Calculations on Ba2MgZn5 (P1) with r2SCAN yield an imaginary part of the interband dielectric function at 0.5 eV of 72, an imaginary part of the interband dielectric function at 0.75 eV of 53, an imaginary part of the interband dielectric function at 1 eV of 41, an imaginary part of the interband dielectric function at 1.25 eV of 31, an imaginary part of the interband dielectric function at 1.5 eV of 24 and an imaginary part of the interband dielectric function at 2 eV of 17. With r2SCAN, we obtain for La2Pd6GeB (R-3m) an imaginary part of the interband dielectric function at 0.5 eV of 45, an imaginary part of the interband dielectric function at 0.75 eV of 29, an imaginary part of the interband dielectric function at 1 eV of 34, an imaginary part of the interband dielectric function at 1.25 eV of 24, an imaginary part of the interband dielectric function at 1.5 eV of 17 and an imaginary part of the interband dielectric function at 2 eV of 17. Calculations on Zr4Ir3Pd (Pm) with r2SCAN yield an imaginary part of the interband dielectric function at 3 eV of 20 and an imaginary part of the interband dielectric function at 5 eV of 14. Calculations on Y3RuIn (Fmmm) with r2SCAN yield an imaginary part of the interband dielectric function at 0.5 eV of 68, an imaginary part of the interband dielectric function at 0.75 eV of 48, an imaginary part of the interband dielectric function at 1 eV of 36, an imaginary part of the interband dielectric function at 1.25 eV of 26, an imaginary part of the interband dielectric function at 1.5 eV of 23 and an imaginary part of the interband dielectric function at 2 eV of 18.